{"formula": "magnesium manganese nitride Mg3Mn2N4", "sg": "P1", "xc": "r2SCAN", "cell volume V [Å³]": 187.6, "number of atoms in the cell": 18}
{"formula": "2H-AlCuO2", "sg": "P6_3/mmc", "xc": "PET-OMAD-S (machine-learned potential)", "conventional cell volume [Å³]": 79.37, "number of atoms in the cell": 8}
{"formula": "intermetallic Ta4V3", "sg": "P6/mmm", "xc": "SevenNet-l3i5 (machine-learned potential)", "cell volume (7 atoms) [Å³]": 115.4}
{"formula": "Co15Ge2Si3", "sg": "P4/mmm", "xc": "r2SCAN", "unit cell volume [Å³]": 222.6, "number of formula units Z": 1}
{"formula": "indium gallium nitride InGaN2", "sg": "P3m1", "xc": "PBEsol", "conventional cell volume [Å³]": 160.8, "number of atoms in the cell": 12}
{"formula": "barium hafnium telluride Ba2HfTe4", "sg": "C2/m", "xc": "r2SCAN+rVV10", "volume of the conventional unit cell [Å³]": 526.0, "number of formula units Z": 2, "volume per atom [Å³]": 37.57}
{"formula": "intermetallic NbRuCo4", "sg": "F-43m", "xc": "LDA", "remark": "doubtful", "unit cell volume (24 atoms) [Å³]": 273.8}
{"formula": "molybdenum oxide Mo6O", "sg": "P-31m", "xc": "WC", "volume of the conventional unit cell [Å³]": 99.87, "number of atoms in the cell": 7}
{"formula": "zinc cobalt copper oxide Zn2Co2CuO5", "sg": "Amm2", "xc": "PBEsol", "conventional cell volume [Å³]": 197.6, "number of formula units Z": 2}
{"formula": "AlB3N3As", "sg": "P3m1", "xc": "PBE+D3(BJ)", "conventional cell volume (8 atoms) [Å³]": 69.78, "volume per atom [Å³]": 8.722}
{"formula": "Mn2ClI5", "sg": "Amm2", "xc": "r2SCAN+rVV10", "cell volume V [Å³]": 530.3, "number of formula units Z": 2}
{"formula": "Cs2KRbAu2P2", "sg": "Pm", "xc": "HSE06", "unit cell volume (8 atoms) [Å³]": 264.8, "volume per atom [Å³]": 33.10}
{"formula": "BaFe2ZrO6", "sg": "R3", "xc": "rigid-ion Morse (force field)", "conventional cell volume (hexagonal axes, 30 atoms) [Å³]": 370.1, "volume per atom [Å³]": 12.34}
{"formula": "cadmium phosphide CdP2", "sg": "Pna2_1", "xc": "r2SCAN+rVV10", "unit cell volume [Å³]": 277.1, "number of atoms in the cell": 12, "volume per atom [Å³]": 23.09}
{"formula": "magnesium cadmium zinc telluride Mg2Cd2ZnTe5", "sg": "R3m", "xc": "r2SCAN", "unit cell volume (hexagonal axes) [Å³]": 796.9, "number of atoms in the cell": 30}
{"formula": "Te", "sg": "Cmmm", "xc": "PBE", "unit cell volume [Å³]": 65.48, "number of atoms in the cell": 2}